Calculated properties

tetragonal YPd2Si2 (I4/mmm); PET-OMAD-S (machine-learned potential); lowest optical phonon at the zone centre (negative if imaginary): 107.6 cm⁻¹; mean linear thermal expansion coefficient at 300 K: 11.29 10⁻⁶/K; mean Grüneisen parameter at 300 K: 1.965; heat capacity at constant pressure at 300 K: 116.15 J/(mol K); entropy at 298.15 K: 153.40 J/(mol K)
monoclinic Ba3HfP3 (P2_1/c); r2SCAN+rVV10; energy above hull: 31 meV/atom; cohesive energy: 4.71 eV/atom; states at Fermi level: 0.26 per eV per atom; unenhanced Sommerfeld coefficient: 4.27 mJ/(mol K²); density: 5.03 g/cm³; formation energy with spin-orbit coupling: -1.284 eV/atom